Compound; Space group; System; Method; Remark; Result
monoclinic Ca2FeIrO6; P21/c, monoclinic; -; DFT-HSE06; -; "size of the largest magnetic moment inside any iron atomic sphere 3.98 Bohr magnetons; size of the largest magnetic moment inside any iridium atomic sphere 0.87 Bohr magnetons; size of the largest magnetic moment inside any oxygen atomic sphere 0.24 Bohr magnetons"
rhombohedral K2SrNb6Cl18 (0001); R-3, rhombohedral; outermost layer a half layer of Sr, subsurface KCl3; DFT-r2SCAN; -; perpendicular relaxation of the outermost strontium atoms away from the slab's central plane -2.12 angstrom
orthorhombic K2RuO3(OH)2; P212121, orthorhombic; -; DFT-r2SCAN; -; "O–H nearest-neighbor distance 0.97 angstrom; Ru–O nearest-neighbor distance 1.74 angstrom; K–O nearest-neighbor distance 2.64 angstrom"
rhombohedral LaMo6Te8; R-3, rhombohedral; -; r2SCAN+rVV10; -; "DOS-weighted average of E − E_F over occupied Te 5s states -11.60 eV; Te 5p orbital occupancy per atom 4.3; DOS-weighted average of E − E_F over occupied Te 5p states -3.24 eV"
Zr-B-Al metallic glass (31 at.% B and 19 at.% Al, balance Zr); -; -; DFT-r2SCAN; a learned potential made the glass; ρ (Kubo-Greenwood, 300 K) 226 μΩ·cm
YbTi2Al20; Fd-3m; -; DFT-r2SCAN; -; "imaginary dielectric function ε_2 (interband only) at 0.5 eV 128; imaginary dielectric function ε_2 (interband only) at 0.75 eV 131; imaginary dielectric function ε_2 (interband only) at 1 eV 99; imaginary dielectric function ε_2 (interband only) at 1.25 eV 68; imaginary dielectric function ε_2 (interband only) at 1.5 eV 47; imaginary dielectric function ε_2 (interband only) at 2 eV 33"
arsenopyrite-type RhP2; -; -; DFT-r2SCAN; -; average Rh-site bond length (5 nearest neighbors) 2.441 angstrom
defect chalcopyrite ZnGa2Te4; -; -; r2SCANh; -; "high-frequency dielectric constant 8.31; lowest optical phonon frequency ω_opt(Γ) 63 cm-1; maximum phonon frequency ω_max at Γ (with NAC) 226 cm-1"
Sc5Pd4Ga; P4/mmm; -; DFT-r2SCAN; -; "imaginary dielectric function ε_2 (interband only) at 0.5 eV 75; imaginary dielectric function ε_2 (interband only) at 0.75 eV 31; imaginary dielectric function ε_2 (interband only) at 1 eV 25; imaginary dielectric function ε_2 (interband only) at 1.25 eV 14; imaginary dielectric function ε_2 (interband only) at 1.5 eV 12; imaginary dielectric function ε_2 (interband only) at 2 eV 8.3"
hexagonal Mg14CuSb; P-6m2, hexagonal; Mössbauer signal from 121Sb nuclei; DFT-r2SCAN; -; "antimony isomer shift referenced to InSb -1.08 mm/s; eQV_zz(Sb) -3.70 mm/s; main component V_zz of the EFG tensor at Sb 8.45 ×10²¹ V/m²; asymmetry parameter η of the Sb EFG tensor 0.00"
tetragonal HfZrON2; I4mm, tetragonal; temp. 600 K; DFT-r2SCAN; -; "frequency below which phonons contribute 50% of κ_L in 100 nm grains 82 cm-1; frequency below which phonons contribute 90% of κ_L in 100 nm grains 480 cm-1"
LaScAg2F8; I4/mmm; -; DFT-PBEsol; doubtful; directional harmonic mean hole mass ⟨1/m_h*⟩⁻¹ 8.169 m_e
akdalaite (Al5O7(OH)); -; -; DFT-HSE06; -; "calculated direct band gap 6.95 eV; calculated band gap with SOC 6.94 eV"
monoclinic Cs2Np2ZrSe6; C2/m, monoclinic; -; r2SCAN+rVV10; -; "unsigned on-site spin magnetic moment (Np, w/ SOC) 3.54 Bohr magnetons; total spin moment (SOC included) 7.75 μB per formula unit"
a-Se-Ge (34 at.% Ge, balance Se); -; -; r2SCAN+rVV10; a learned potential made the glass; "harmonic vibrational heat capacity per unit mass at 500 K 0.318 kJ/(kg K); harmonic vibrational heat capacity per unit mass at 600 K 0.320 kJ/(kg K)"
trigonal K2SnF6; P-3m1, trigonal; -; DFT-r2SCAN; -; "K 3p orbital occupancy per atom 6.0; K 3p-band center vs. VBM (occupied states) -9.01 eV; Sn 5s orbital occupancy per atom 0.5; Sn 5s-band center vs. VBM (occupied states) -4.83 eV; Sn 5p orbital occupancy per atom 0.7; Sn 5p-band center vs. VBM (occupied states) -2.56 eV"
cubic HfFeCo4; F-43m, cubic; -; DFT-r2SCAN; -; magnetic moment 1.46 Bohr magnetons per atom
rock-salt SrSe; Fm-3m, cubic; hole carriers; r2SCAN + spin-orbit coupling; -; "absolute Seebeck coefficient S(T = 600 K) at doping level N = 1e+18 cm⁻³ 600 μV K⁻¹; absolute Seebeck coefficient S(T = 600 K) at doping level N = 1e+19 cm⁻³ 403 μV K⁻¹; absolute Seebeck coefficient S(T = 600 K) at doping level N = 1e+20 cm⁻³ 214 μV K⁻¹; absolute Seebeck coefficient S(T = 600 K) at doping level N = 1e+21 cm⁻³ 82 μV K⁻¹"
hexagonal Zr4C2PS; P-6m2, hexagonal; -; DFT-r2SCAN; -; B_0 176 GPa
orthorhombic Pd3V2S8; Pbam, orthorhombic; -; r2SCAN shifted to the HSE06 gap; -; "RI (long-wavelength limit) 3.75; high-frequency dielectric constant 14.1; index of refraction at 589 nm 4.01; static electronic birefringence 0.228; birefringence at 589 nm 0.547; photon energy at which the direct absorption coefficient reaches 1 μm⁻¹ 1.15 eV"
hexagonal KGaGe; P63/mmc, hexagonal; -; DFT-r2SCAN; -; electron effective mass m* 0.34 m_e
triclinic NaMo6Br13; P-1, triclinic; -; DFT-HSE06; -; calculated direct band gap 3.13 eV
hexagonal Mg3Rh3Ga2B; P-62m, hexagonal; -; DFT-r2SCAN; -; "elastic shear modulus 58.3 GPa; Young modulus 152 GPa; Poisson's ratio 0.30; ρ 6.97 g/cm³; bulk modulus of elasticity 128 GPa; universal elastic anisotropy (A_U) 0.25"
tetragonal CaC2; I4/mmm, tetragonal; mobile electrons; r2SCAN + spin-orbit coupling; -; "absolute Seebeck coefficient S(T = 600 K) at doping level N = 1e+18 cm⁻³ -564 μV K⁻¹; absolute Seebeck coefficient S(T = 600 K) at doping level N = 1e+19 cm⁻³ -366 μV K⁻¹; absolute Seebeck coefficient S(T = 600 K) at doping level N = 1e+20 cm⁻³ -180 μV K⁻¹; absolute Seebeck coefficient S(T = 600 K) at doping level N = 1e+21 cm⁻³ -52 μV K⁻¹"